Computed values

| crystal | symmetry | theory | result |
|---|---|---|---|
| Ti4AlC2 | Cmcm | r²SCAN | volume 13.2 Å³ per atom |
| PbPo | Fm-3m | HSE06 | calculated band gap 0.65 eV |
| MgBiS$_2$Br | C2/m, No. 12 | r²SCAN | quadrupole coupling size (Br) 75.1 MHz; highest NQR line (Br) 37.9 MHz |
| Ir$_2$LaB$_2$C | I4/mmm, No. 139 | r²SCAN | rms displacement along one axis at 298 K (La) 0.071 Å; rms displacement along one axis at 298 K (Ir) 0.057 Å; rms displacement along one axis at 298 K (B) 0.075 Å; rms displacement along one axis at 298 K (C) 0.074 Å |
| Zn$_3$LaN$_3$ | P6$_3$/mmc, No. 194 | r²SCAN | mean on site force constant (La) 199 N/m; mean on site force constant (Zn) 123 N/m; mean on site force constant (N) 160 N/m |
| Ag$_2$TlAsO$_4$ | I$\bar{4}$2m, No. 121 | r²SCAN shifted to the HSE06 gap | refractive index at 589 nm (across c) 2.19; refractive index at 589 nm (along c) 2.15 |
| AuPdCa$_3$ | P2$_1$/c, No. 14 | r²SCAN | field gradient Vzz (Pd) 5.65 ×10²¹ V/m²; field gradient's asymmetry (Pd) 0.92; quadrupole coupling size (Pd) 90.1 MHz; highest NQR line (Pd) 24.2 MHz |
| C$_{19}$H$_{15}$N$_3$ | P$\bar{1}$, No. 2 | r²SCAN+rVV10 | energy of formation 0.02 eV per atom |